First-principles data

When AlCo3Ag [R3m] is calculated with PBEsol, the cell volume (hexagonal axes) is 184.7 Å³ and the number of atoms in the cell is 15.
When Mo2ZnO4 [P2, no. 3] is calculated with r2SCAN+U, the cell volume is 86.52 Å³ and the number of formula units Z is 1.
We ran HSE06 on InSBr [Pbca, no. 61] and found that its cell volume is 858.2 Å³ and its number of atoms in the cell is 24.
When BaSrZr2O6 [Imm2] is calculated with MACE-MPA-0 (machine-learned potential), the cell volume is 298.4 Å³, the number of formula units Z is 2 and the volume per atom is 14.92 Å³.
When Hg3Zn [Pm-3m] is calculated with PET-OMat-S (machine-learned potential), the cell volume is 106.9 Å³ and the number of atoms in the cell is 4.
We ran PBE+D3(BJ) on PbSiN2 [P3m1, no. 156] and found that its cell volume (Z = 1) is 60.24 Å³.
When Au4S4IBr3 [P1, no. 1] is calculated with HSE06+D3(BJ), the cell volume is 297.3 Å³ and the number of formula units Z is 1.
When ZrHfN2O [I4mm, no. 107] is calculated with PBEsol (remark: doubtful: it relaxed to a cell whose proportions differ from the given one's by over 8%), the cell volume is 173.2 Å³ and the number of atoms in the cell is 10.
We ran r2SCAN+D3(BJ) on TiMo3S4Se4 [P3m1] and found that its cell volume is 233.7 Å³ and its number of formula units Z is 1.
We ran BEEF-vdW on Ru8Mn4SbAs3 [Pm-3m, no. 221] and found that its cell volume is 227.1 Å³ and its number of formula units Z is 1.
When PtAc2 [Pnma, no. 62] is calculated with r²SCAN, the cell volume is 427.0 Å³ and the number of formula units Z is 4.
We ran PBEsol on Cs3O4F [I4/mmm] and found that its cell volume is 374.3 Å³ and its number of atoms in the cell is 16.
When Au2GaSb [I-42d] is calculated with PBEsol, the cell volume (16 atoms) is 340.3 Å³ and the volume per atom is 21.27 Å³.
When ordered In0.6Al0.4P [C2, no. 5] is calculated with r²SCAN, the cell volume is 468.2 Å³ and the number of atoms in the cell is 20.
When RhGaFeCuO5 [P3m1, no. 156] is calculated with HSE06+D3, the cell volume (9 atoms) is 97.56 Å³.
When BiAuPd2 [Pmma, no. 51] is calculated with r2SCAN+rVV10, the cell volume (16 atoms) is 288.3 Å³ and the volume per atom is 18.02 Å³.
When ordered Mg0.25Zn0.75S [I-42m, no. 121] is calculated with PET-OMAD-S (machine-learned potential), the cell volume is 320.3 Å³, the number of atoms in the cell is 16 and the volume per atom is 20.02 Å³.
We ran PBE on ReSr2LiH6 [Fm-3m, no. 225] and found that its cell volume is 454.0 Å³, its number of formula units Z is 4 and its volume per atom is 11.35 Å³.
We ran r2SCAN+rVV10 on YO [P-3m1, no. 164] and found that its cell volume is 74.88 Å³ and its number of formula units Z is 2.
When Rh9LaSr2 [R-3m, no. 166] is calculated with r²SCAN, the cell volume (hexagonal axes) is 655.2 Å³, the number of formula units Z is 3 and the volume per atom is 18.20 Å³.
We ran non-SCC DFTB (tight binding) on CSi2N4 [P2_1/m, no. 11] and found that its cell volume (14 atoms) is 125.9 Å³.
We ran r2SCAN+rVV10 on ordered Cs0.5K0.5Br [Fm-3m, no. 225] and found that its cell volume (16 atoms) is 562.7 Å³ and its volume per atom is 35.17 Å³.
When suredaite (SnPbS3) is calculated with r2SCAN+rVV10, the cell volume is 470.6 Å³, the number of formula units Z is 4 and the volume per atom is 23.53 Å³.
We ran PET-MAD-S 1.6 (machine-learned potential) on In3RuY2 [P6_3/mmc, no. 194] and found that its cell volume is 267.7 Å³ and its number of atoms in the cell is 12.
When RhPt [Pmmn] is calculated with r²SCAN, the cell volume is 58.04 Å³ and the number of formula units Z is 2.
We ran r2SCAN+rVV10 on Sn3S2Cl2 [C2/m, no. 12] and found that its cell volume (14 atoms) is 375.5 Å³.
We ran B1WC on zinc-blende GaSb [F-43m] and found that its cell volume (8 atoms) is 224.2 Å³.
We ran r2SCAN+D4 on ZnGeSb2 [R3m, no. 160] and found that its cell volume (hexagonal axes) is 339.5 Å³ and its number of formula units Z is 3.
We ran r²SCAN on Ho2MgO4 [C2/m] and found that its cell volume (28 atoms) is 377.4 Å³.
We ran r²SCAN on B1 NaBr and found that its cell volume (Z = 4) is 208.7 Å³.
When CrCoO4 [Cmcm, no. 63] is calculated with PBEsol, the cell volume (24 atoms) is 249.9 Å³.
When PbTi5 [Cmmm, no. 65] is calculated with r2SCAN+SOC, the cell volume (Z = 2) is 217.8 Å³ and the volume per atom is 18.15 Å³.